[r2SCAN + SOC] triclinic C8H14CdO12 (P-1): band gap Eg including spin-orbit coupling (r2SCAN) = 3.22 eV